Calculated properties

1. RbSb2Se4 (P-1, #2): r2SCAN+rVV10 stiffness matrix element C24 4.1 GPa, stiffness matrix element C25 1.4 GPa, stiffness matrix element C26 -0.5 GPa, stiffness matrix element C34 -6.5 GPa, stiffness matrix element C35 5.4 GPa, stiffness matrix element C36 -0.7 GPa
2. PbFeO(BO3) (Pnma, #62): r2SCAN+U stiffness matrix element C44 70.5 GPa, stiffness matrix element C55 61.7 GPa, stiffness matrix element C66 48.3 GPa
3. Mn3Fe2RhAs3 (Amm2, #38): DFT-r2SCAN stiffness matrix element C44 63.9 GPa, stiffness matrix element C55 57.8 GPa, stiffness matrix element C66 57.3 GPa
4. Y2Ru2Si (C2/c, #15): DFT-r2SCAN stiffness matrix element C44 38.8 GPa, stiffness matrix element C55 42.1 GPa, stiffness matrix element C66 36.5 GPa, stiffness matrix element C15 -34.1 GPa, stiffness matrix element C25 11.7 GPa, stiffness matrix element C35 -5.1 GPa
5. Ca3Al2P4 (C2/c): DFT-r2SCAN stiffness matrix element C44 34.8 GPa, stiffness matrix element C55 39.2 GPa, stiffness matrix element C66 43.7 GPa, stiffness matrix element C15 0.1 GPa, stiffness matrix element C25 -2.5 GPa, stiffness matrix element C35 -11.6 GPa
6. Hf3Fe2In (P4/mmm, #123): DFT-r2SCAN stiffness matrix element C11 201 GPa, stiffness matrix element C12 63.5 GPa, stiffness matrix element C13 95.2 GPa, stiffness matrix element C33 170 GPa, stiffness matrix element C44 57.3 GPa, stiffness matrix element C66 61.6 GPa
7. ZnPd2AuO6 (Cmmm): DFT-r2SCAN stiffness matrix element C11 301 GPa, stiffness matrix element C12 139 GPa, stiffness matrix element C13 134 GPa, stiffness matrix element C22 326 GPa, stiffness matrix element C23 139 GPa, stiffness matrix element C33 286 GPa
8. AgB2S4O16 (P-1): DFT-r2SCAN stiffness matrix element C24 -18.6 GPa, stiffness matrix element C25 7.2 GPa, stiffness matrix element C26 -6.2 GPa, stiffness matrix element C34 -10.0 GPa, stiffness matrix element C35 7.8 GPa, stiffness matrix element C36 -4.5 GPa
9. LaScIr (P4/nmm, #129): DFT-r2SCAN stiffness matrix element C11 107 GPa, stiffness matrix element C12 63.9 GPa, stiffness matrix element C13 73.8 GPa, stiffness matrix element C33 129 GPa, stiffness matrix element C44 -0.6 GPa, stiffness matrix element C66 22.9 GPa
10. PdInTe4 (C2/m, #12): r2SCAN+rVV10 stiffness matrix element C46 -2.2 GPa
11. Ni2SnAs (Pmmn): DFT-r2SCAN stiffness matrix element C44 79.6 GPa, stiffness matrix element C55 38.9 GPa, stiffness matrix element C66 83.7 GPa
12. Sr8PtP2 (C2/m): DFT-r2SCAN stiffness matrix element C11 46.4 GPa, stiffness matrix element C12 22.1 GPa, stiffness matrix element C13 15.3 GPa, stiffness matrix element C22 34.9 GPa, stiffness matrix element C23 11.7 GPa, stiffness matrix element C33 46.4 GPa
13. Ir5Sn7 (I4mm, #107): DFT-r2SCAN stiffness matrix element C11 252 GPa, stiffness matrix element C12 128 GPa, stiffness matrix element C13 98.7 GPa, stiffness matrix element C33 248 GPa, stiffness matrix element C44 55.1 GPa, stiffness matrix element C66 94.8 GPa
14. Zr6PdGe2 (P-62m): DFT-r2SCAN stiffness matrix element C11 211 GPa, stiffness matrix element C12 84.6 GPa, stiffness matrix element C13 89.2 GPa, stiffness matrix element C33 173 GPa, stiffness matrix element C44 67.8 GPa
15. Na2In2GeSe6 (Cc, #9): r2SCAN+rVV10 stiffness matrix element C46 0.4 GPa
16. BiGaO3 (P21/c, #14): DFT-r2SCAN stiffness matrix element C44 37.9 GPa, stiffness matrix element C55 12.5 GPa, stiffness matrix element C66 43.4 GPa, stiffness matrix element C15 10.1 GPa, stiffness matrix element C25 4.9 GPa, stiffness matrix element C35 7.7 GPa
17. NiRh2B2 (C2/c): DFT-r2SCAN stiffness matrix element C11 392 GPa, stiffness matrix element C12 189 GPa, stiffness matrix element C13 200 GPa, stiffness matrix element C22 229 GPa, stiffness matrix element C23 278 GPa, stiffness matrix element C33 418 GPa
18. Cr3Rh7 (C2/m, #12): DFT-r2SCAN stiffness matrix element C46 -0.4 GPa
19. C10H18O3 (P-1, #2): r2SCAN+rVV10 stiffness matrix element C11 18.7 GPa, stiffness matrix element C12 8.0 GPa, stiffness matrix element C13 7.6 GPa, stiffness matrix element C22 25.5 GPa, stiffness matrix element C23 7.0 GPa, stiffness matrix element C33 25.9 GPa
20. ZrTi5 (P-62m, #189): DFT-r2SCAN stiffness matrix element C11 164 GPa, stiffness matrix element C12 90.0 GPa, stiffness matrix element C13 76.5 GPa, stiffness matrix element C33 187 GPa, stiffness matrix element C44 47.3 GPa
21. Rb2Be2Si2O7 (Pnn2, #34): DFT-r2SCAN stiffness matrix element C11 152 GPa, stiffness matrix element C12 38.4 GPa, stiffness matrix element C13 22.2 GPa, stiffness matrix element C22 55.8 GPa, stiffness matrix element C23 35.3 GPa, stiffness matrix element C33 139 GPa
22. C10H12I4N2Pb (P21/c, #14): r2SCAN+rVV10 stiffness matrix element C11 19.7 GPa, stiffness matrix element C12 11.3 GPa, stiffness matrix element C13 11.0 GPa, stiffness matrix element C22 24.0 GPa, stiffness matrix element C23 15.6 GPa, stiffness matrix element C33 23.4 GPa
23. Y3Au3Zn8 (C2/m, #12): DFT-r2SCAN stiffness matrix element C46 -11.6 GPa
24. ThRu2Ge2 (I4/mmm, #139): DFT-r2SCAN stiffness matrix element C11 256 GPa, stiffness matrix element C12 143 GPa, stiffness matrix element C13 105 GPa, stiffness matrix element C33 252 GPa, stiffness matrix element C44 76.7 GPa, stiffness matrix element C66 110 GPa